| crystal | symmetry | system | functional | remark | result |
|---|---|---|---|---|---|
| zincblende boron monophosphide | F-43m, #216 | Si(P) defect | r2SCAN with HSE06 band edges | - | unpaired electrons (charge 0) 1; unpaired electrons (charge -1) 0.00 |
| ordered Hf0.5Zr0.5O2 | Cmmm, #65 | In(Zr) defect | r2SCAN with HSE06 band edges | further charges may be stable | unpaired electrons (charge 0) 1; unpaired electrons (charge -1) 0.00 |
| ordered Sc0.25Ga0.75N | Cm, #8 | N(Ga) defect, crystallographic site 2a located at 0.5, 0, 0.49 | r2SCAN with HSE06 band edges | further charges may be stable | unpaired electrons (charge +2) 0.00; unpaired electrons (charge +1) 1; unpaired electrons (charge 0) 0.00; unpaired electrons (charge -1) 1 |
| titanite (calcium titanosilicate) | C2/c, #15 | Ti(Si) defect | r2SCAN with HSE06 band edges | - | unpaired electrons (charge +4) 2; unpaired electrons (charge +1) 1; unpaired electrons (charge 0) 0.00 |
| SrMgB2O5 | P21/c, #14 | O(i) defect | r2SCAN with HSE06 band edges | further charges may be stable | unpaired electrons (charge 0) 0.00; unpaired electrons (charge -1) 1; unpaired electrons (charge -2) 0.00 |
| magnesium zinc oxide Mg2ZnO3 | P-3m1, #164 | N(O) defect, 2d position, fractional coordinates 1/3, 2/3, 0.83 | r2SCAN with HSE06 band edges | - | unpaired electrons (charge +2) 3; unpaired electrons (charge +1) 2; unpaired electrons (charge 0) 1; unpaired electrons (charge -1) 0.00 |
| Li2O2 | C2/m | N on O's site | r2SCAN with HSE06 band edges | - | unpaired electrons (charge +1) 0.00; unpaired electrons (charge 0) 1; unpaired electrons (charge -1) 0.00 |
| beryllium zinc tin arsenide BeZnSn2As4 | I-4, #82 | Sb(Sn) defect, Wyckoff position 2d (0, 0.5, 0.75) | r2SCAN with HSE06 band edges | - | unpaired electrons (charge +1) 0.00; unpaired electrons (charge 0) 1 |
| rubidium magnesium arsenide Rb2Mg5As4 | Cmcm, #63 | Al(Mg) defect, 8g site at (0.14, 0.37, 0.25) | r2SCAN+rVV10 with HSE06 band edges | further charges may be stable | unpaired electrons (charge +1) 0.00; unpaired electrons (charge 0) 1 |
| WO(P2O7) | C2/m, #12 | Ta(W) defect | r2SCAN+rVV10 with HSE06 band edges | - | unpaired electrons (charge +1) 0.00; unpaired electrons (charge 0) 1; unpaired electrons (charge -1) 0.00 |
| yttrium scandium oxide Y3ScO6 | R-3, #148 | Y(Sc) defect, at (0, 0, 0.5) on the 3b Wyckoff position | r2SCAN with HSE06 band edges | - | unpaired electrons (charge 0) 0.00; unpaired electrons (charge -1) 1; unpaired electrons (charge -2) 0.00 |
| Rb2Bi2(SeO3)3F2 | Cm | Pb on Bi's site, site 2a at 0.71 0 0.18 | r2SCAN with HSE06 band edges | - | unpaired electrons (charge +1) 0.00; unpaired electrons (charge 0) 1; unpaired electrons (charge -1) 0.00 |
| strontium beryllium nitride SrBe2N2 | I4/mcm, #140 | V(Sr) defect | r2SCAN with HSE06 band edges | further charges may be stable | unpaired electrons (charge -1) 1; unpaired electrons (charge -2) 0.00 |
| strontium hexafluorozirconate | Cmme, #67 | S(F) defect, Wyckoff position 8m (0, 0.08, 0.15) | r2SCAN with HSE06 band edges | further charges may be stable | unpaired electrons (charge +3) 0.00; unpaired electrons (charge +1) 0.00; unpaired electrons (charge 0) 1; unpaired electrons (charge -1) 0.00 |
| SnGeS3 | P21/c, #14 | Sn(Ge) defect | r2SCAN+rVV10 with HSE06 band edges | further charges may be stable | unpaired electrons (charge +1) 1; unpaired electrons (charge 0) 0.00 |
| calcium silver oxide CaAg2O4 | I41/a, #88 | V(Ca) defect | r2SCAN with HSE06 band edges | - | unpaired electrons (charge +2) 2; unpaired electrons (charge +1) 1; unpaired electrons (charge 0) 0.00; unpaired electrons (charge -1) 1; unpaired electrons (charge -2) 0.00 |
| CuZnGaSe3 | Cm | Cr on Zn's site | r2SCAN with HSE06 band edges | - | unpaired electrons (charge +1) 3; unpaired electrons (charge 0) 4; unpaired electrons (charge -1) 5 |
| lithium thallium titanium sulfide Li3TlTiS4 | P-43m, #215 | V(Ti) defect | r2SCAN+rVV10 with HSE06 band edges | further charges may be stable | unpaired electrons (charge +2) 0.00; unpaired electrons (charge +1) 1; unpaired electrons (charge 0) 0.00; unpaired electrons (charge -2) 0.00; unpaired electrons (charge -4) 0.00 |
| strontium monoaluminate | P21, #4 | Sr(i) defect | r2SCAN with HSE06 band edges | further charges may be stable | unpaired electrons (charge +2) 0.00; unpaired electrons (charge +1) 1 |
| MgCd3Se4 | P-43m | Li on Cd's site | r2SCAN+rVV10 with HSE06 band edges | further charges may be stable | unpaired electrons (charge 0) 1; unpaired electrons (charge -1) 0.00 |
| rhombohedral BaTiO3 | R3m | interstitial Mo | r2SCAN with HSE06 band edges | further charges may be stable | unpaired electrons (charge -1) 1 |
| wurtzite-stannite Cu2HgGeS4 | Pmn21 | S vacancy, site 2a at 0 0.34 0.09 | r2SCAN with HSE06 band edges | - | unpaired electrons (charge 0) 0.00; unpaired electrons (charge -1) 1 |
| calcium bismuth tantalate | Cmc21, #36 | Bi(Ca) defect | r2SCAN with HSE06 band edges | further charges may be stable | unpaired electrons (charge +1) 0.00; unpaired electrons (charge 0) 1 |
| dibarium trisilicate | P21/c, #14 | vanadium dopant on a Si site, at (0.15, 0.18, 0.39) on a 4e lattice site | r2SCAN with HSE06 band edges | - | unpaired electrons (charge +1) 0.00; unpaired electrons (charge 0) 1; unpaired electrons (charge -1) 2 |